DFT results

Q: What does r2SCAN+rVV10 give for TlPdInCl6 (P312, trigonal)?
A: The electron DOS effective mass is 7.3 m0, the effective conduction band density of states (300 K) is 4.9e+20 cm⁻³, the ΔE to next CB (same spin) is 0.01 eV, the hole mass is 3.7 m0, the mh* (DOS) is 4.6 m0 and the NV (300 K) is 2.5e+20 cm⁻³.

Q: What does DFT (r2SCAN) give for cuprous sulfate (C2/c, monoclinic)?
A: The electron DOS effective mass is 0.83 m0, the effective conduction band density of states (300 K) is 1.9e+19 cm⁻³, the E_CB2 − E_CB1 is 1.65 eV, the hole mass is 3.9 m0, the mh* (DOS) is 5.8 m0 and the NV (300 K) is 3.5e+20 cm⁻³.

Q: What does DFT (r2SCAN) give for Yb3Ag2 (P4/mbm, tetragonal)?
A: The modulus of rigidity is 17.8 GPa, the Young's modulus is 46.8 GPa, the Poisson's ratio ν is 0.32, the ρ is 9.19 g/cm3, the bulk modulus B is 42.9 GPa and the universal anisotropic index is 1.2.
As measured, it has a density of 8.56 g/cm³ (U3Si2 type, X-ray density, X-ray diffraction).

Q: What does DFT (r2SCAN) give for Y6SnP3S2 (C2/m)?
A: The bulk modulus B is 83 GPa.

Task: estimate the DFT (r2SCAN) result for Ra2RhNbO6 (Fm-3m, cubic).
Answer: average electron effective mass 0.43 m0

Task: estimate the DFT (r2SCAN) result for Ag3RuI2F6 (C2/m, monoclinic).
Answer: calculated min. direct gap 0.39 eV and bandgap calculated with spin–orbit coupling (SOC) 0.27 eV

Task: estimate the DFT (r2SCAN) result for BaNi2Ir (R-3m, rhombohedral).
Answer: modulus of rigidity 34.3 GPa, Young's modulus 91.9 GPa, Poisson's ratio ν 0.34, ρ 8.95 g/cm3, bulk modulus B 86.9 GPa and universal anisotropic index 8.9

Q: What does GFN1-xTB (tight binding) give for In3Al2P5 (I-4m2) (+1% biaxial strain in the (001) plane)?
A: The cell volume per atom is 24.5 Å^3/atom.